DFT results

| formula | space group | theory | energy above hull [meV/atom] | cohesive energy [eV/atom] | density [g/cm³] |
|---|---|---|---|---|---|
| C6H4AgN3O3 | P-1 | r2SCAN+rVV10 | 225 | 5.12 | 2.79 |